Computed values

When TlSb4F13 [I-4] is calculated with DFT (r2SCAN), the Tl root mean square displacement (1D RMSD) at 0 K is 0.051 Å, the Sb root mean square displacement (1D RMSD) at 0 K is 0.044 Å and the F root mean square displacement (1D RMSD) at 0 K is 0.075 Å.

When InGaAl4N2As4 [Cm] is calculated with hybrid DFT (HSE06) (remark: doubtful: it includes the strain energy of another functional's geometry), the energy relative to the composition-weighted average of InAl2NAs2 and GaAl2NAs2 in their P3m1 forms is -5.368 meV/atom.

We ran r2SCAN+rVV10 on gold(001)/magnesium orthosilicate (100) (remark: this method failed a lab check: a work of adhesion's change between two substrates) and found that its separation work is 0.88 J m-2, its adhesion energy Wad (capped at twice the metal's surface energy) is 0.88 J m-2 and its θc is 111 °.

We ran M11-L on MgCd2WO6 [R3] (+4.5% shear strain between [0001] and [11-20]) and found that its theoretical minimum direct band gap is 3.164 eV.

We ran DFT (LDA) on Ga2B4N5P [P3m1] (on the lattice of Al2B4N5P) (remark: doubtful) and found that its DOS near EF (about ±0.4 eV) is 0.199 states/eV per atom.

When hexagonal tungsten silicide [P6222] (+2% uniaxial strain along [0001]) is calculated with DFT (r2SCAN), the mean ε_trans is -0.530 %.

We ran r2SCAN+rVV10 on Cs6AgBr5 [C2/m] and found that its splitting of the top two valence bands is 2.16 eV.

We ran r2SCAN+rVV10 with HSE06 band edges on As-site O (O_As) in BaGa2As2 [P21/c] (site 4e at 0.29 0.11 0.97) and found that its unpaired electron count at charge +1 is 0.00, its unpaired electron count at charge -1 is 0.00, its unpaired electron count at charge -2 is 1 and its unpaired electron count at charge -3 is 0.00.

When YSi3 [Cmcm] is calculated with DFT (PBEsol), the volume is 18.4 Å³/atom.

We ran DFT (r2SCAN) on InNbO4 [P2/c] (at 600 K) and found that its phonon thermal conductivity is 4.9 W m-1 K-1, its lattice contribution to thermal conductivity in the isotopically pure limit is 4.9 W m-1 K-1, its lattice contribution to the thermal conductivity with 100 nm grains is 3.8 W m-1 K-1, its thermal diffusivity due to phonons is 1.5 mm²/s, its isochoric heat capacity Cv is 3.16 MJ/(m³ K) and its anharmonic linewidth/frequency (heat-capacity-weighted, %) is 4.0.

When Mg2In4Se3S5 [R3m] (bands: r2scan, direction: fastest, kelvin: 300, field: 100, length: 50) is calculated with Monte Carlo on r2SCAN's valleys, the maximum of the electron velocity–field curve is 1.13 10⁷ cm/s, the field required for 90% of maximum electron velocity is 140 kV/cm, the drift velocity of electrons in an electric field of 100 kV/cm is 0.81 10⁷ cm/s, the electron ⟨E⟩ at 100 kV/cm is 0.072 eV, the electron ⟨v⟩ over the first 50 nm travelled at F = 100 kV/cm is 0.77 10⁷ cm/s and the electron mobility parallel to the electric field (Monte Carlo) is 110 cm²/(V s).

We ran DFT (r2SCAN) on Ca8Cu3In4N5 [Immm] and found that its 44 component of the elastic stiffness tensor in Voigt notation is 41.7 GPa, its 55 component of the elastic stiffness tensor in Voigt notation is 32.4 GPa and its 66 component of the elastic stiffness tensor in Voigt notation is 31.6 GPa.